DFT results

r²SCAN predicts that the 155Gd Mössbauer spectrum of Gd2AgAl3 [R-3m] has a Gd IS (vs. SmPd3 source) of 0.37 mm/s, an electric quadrupole interaction parameter eQV_zz for gadolinium of 3.27 mm/s, a V_zz at the Gd nucleus of 7.43 ×10²¹ V/m² and an EFG asymmetry (Gd) of 0.00.
r²SCAN gives the 155Gd Mössbauer parameters of monoclinic CuGdTeS [P2_1/c] a Gd IS (vs. SmPd3 source) of 0.64 mm/s, an electric quadrupole interaction parameter eQV_zz for gadolinium of -4.41 mm/s, a V_zz at the Gd nucleus of -10.0 ×10²¹ V/m² and an EFG asymmetry (Gd) of 0.66.